AM05 gives TiIr in Cmcm a cell volume V (Z = 8) of 232.5 Å³. r2SCAN+U gives Na2NiO3 in Fddd a cell volume of 944.6 Å³ and a number of atoms in the cell of 96. PET-MAD-S 1.6 (machine-learned potential) predicts that YNbO4 in P2/c has a conventional cell volume (Z = 2) of 146.8 Å³ and a volume per atom of 12.23 Å³. HSE06 hybrid DFT predicts that V7Zn in I4/mmm has a cell volume V of 211.2 Å³ and a number of atoms in the cell of 16. r2SCAN meta-GGA predicts that HfNiH3 in Pnma has a unit cell volume of 152.8 Å³ and a number of formula units Z of 4. DFT (PBE) predicts that SnGe in P3m1 has a volume of the conventional unit cell of 240.1 Å³ and a number of atoms in the cell of 8. r2SCAN+rVV10 gives Rb3MoI3Br3 in R3c a conventional cell volume (hexagonal axes, Z = 6) of 2358 Å³. DFT (PBEsol) gives Co3GeTe4 in I-42m a conventional cell volume of 377.5 Å³ and a number of formula units Z of 2. rev-vdW-DF2 gives Cu3AlO2 in P-3m1 a unit cell volume of 64.92 Å³, a number of formula units Z of 1 and a volume per atom of 10.82 Å³. r2SCAN meta-GGA gives V4CrTe4 in I4/m a conventional cell volume of 370.2 Å³ and a number of formula units Z of 2. r2SCAN meta-GGA gives CuAu-I GaAlAs2 a cell volume V of 91.26 Å³ and a number of formula units Z of 1. r2SCAN+rVV10 gives K2CrF6 (potassium hexafluorochromate(IV)) in P6_3mc a unit cell volume of 250.7 Å³ and a number of formula units Z of 2. DFT-LDA gives CdGa2Te4 (cadmium gallium telluride) in P-42m a cell volume V (7 atoms) of 215.9 Å³. optPBE-vdW predicts that ScLiIn2 in P4/mmm has a unit-cell volume of 86.44 Å³, a number of formula units Z of 1 and a volume per atom of 21.61 Å³. r2SCAN+rVV10 predicts that Na4InBr5 in I4/m has a cell volume of 559.2 Å³, a number of atoms in the cell of 20 and a volume per atom of 27.96 Å³. HISS gives Sn6SiGe3 in R3m a unit cell volume (hexagonal axes) of 869.6 Å³ and a number of formula units Z of 3. r2SCAN meta-GGA predicts that V2GaN in R-3m has a volume of the conventional unit cell (hexagonal axes) of 143.3 Å³ and a number of atoms in the cell of 12. r2SCAN meta-GGA gives Na2TlAgBr4 in P4/mmm a volume of the conventional unit cell (Z = 1) of 233.7 Å³. PET-OMat-S (machine-learned potential) predicts that NbCo2Ti in P4/mmm has a volume of the conventional unit cell (Z = 1) of 54.42 Å³. r2SCAN meta-GGA predicts that Ba2NaO3 in Immm has a cell volume of 222.4 Å³, a number of formula units Z of 2 and a volume per atom of 18.54 Å³. DFT (PBE) predicts that Hf4CN3 in Pm-3m has a unit cell volume of 95.94 Å³ and a number of atoms in the cell of 8. EAM (force field) predicts that L12 CuAu3 has a conventional cell volume (4 atoms) of 62.84 Å³. PET-OMat-S (machine-learned potential) predicts that W3VO8 in Cm (remark: doubtful: it relaxed to a cell whose proportions differ from the given one's by over 8%) has a unit-cell volume (Z = 2) of 337.2 Å³. r2SCAN meta-GGA predicts that Ba2HfWO6 in Fm-3m has a unit cell volume of 558.0 Å³ and a number of atoms in the cell of 40. r2SCAN meta-GGA gives Zr3NbC4 in Cmmm a volume of the conventional unit cell of 200.8 Å³ and a number of formula units Z of 2. r2SCAN+rVV10 gives Ti3ZnO in Pm-3m a unit-cell volume (5 atoms) of 67.75 Å³. optB88-vdW predicts that ZrRuN2 in R-3m has a unit-cell volume (hexagonal axes) of 128.9 Å³, a number of formula units Z of 3 and a volume per atom of 10.74 Å³. r2SCAN+rVV10 predicts that In2TiTa2Se6 in C2/m has a conventional cell volume of 548.0 Å³ and a number of formula units Z of 2. r2SCAN+rVV10 gives LiSrP in P63/mmc a cell volume V of 131.9 Å³ and a number of atoms in the cell of 6. r2SCAN meta-GGA gives CsAg2S2 in I4/mmm a volume of the conventional unit cell of 257.6 Å³ and a number of atoms in the cell of 10. DFT (PBEsol) predicts that Sr2Zn2As3 in C2/m has a volume of the unit cell (Z = 4) of 653.4 Å³ and a volume per atom of 23.33 Å³. r2SCAN meta-GGA predicts that CuPtCo2O4 in P2/m has a volume of the conventional unit cell of 80.25 Å³ and a number of atoms in the cell of 8.